Simulation summary

We ran DFT-r2SCAN on Mg5NiAu4 (space group P4/mmm, no. 123) and found that its elastic modulus c11 is 112 GPa, its elastic modulus c12 is 80.8 GPa, its elastic modulus c13 is 86.8 GPa, its elastic modulus c33 is 110 GPa, its elastic modulus c44 is 59.8 GPa and its elastic modulus c66 is 61.5 GPa. We ran r2SCAN+U on CaLa3Co2O8 (space group Cm, no. 8) and found that its elastic modulus c11 is 240 GPa, its elastic modulus c12 is 107 GPa, its elastic modulus c13 is 111 GPa, its elastic modulus c22 is 234 GPa, its elastic modulus c23 is 91.2 GPa and its elastic modulus c33 is 182 GPa.